First-principles data

KSb2 (C2/m)
functional: r²SCAN+rVV10
volume: 35.0 Å³/atom

CeAg2Br8 (C2/m)
functional: r²SCAN+rVV10
electron density of states mass: 29 m_e
effective density of conduction states at 300 K: 3.9e+21 per cm³
distance to the next conduction band: 0.08 eV
hole mass: 1.9 m_e
hole mass within layers: 1.5 m_e
hole density of states mass: 4.9 m_e

Cd1 Cu2 S2 Se2 Si1 (C2), phosphorus-for-sulfur substitution (P_S)
functional: the study of a defect (r²SCAN, against HSE06's band edges, with one trapped carrier's self-interaction removed)
defect's formation energy in mid-gap, under the growth that favours it: 0.71 eV

Cs1 Er1 Se3 Zn1 (Cmcm), at 600 K
functional: r²SCAN+rVV10
lattice thermal conductivity: 0.79 W/(m K)
isotopically pure lattice thermal conductivity: 0.80 W/(m K)
lattice thermal conductivity in 100 nm grains: 0.69 W/(m K)
lattice thermal diffusivity: 0.56 mm²/s
isochoric heat capacity: 1.41 MJ/(m³ K)
heat capacity weighted anharmonic linewidth percent of frequency: 4.2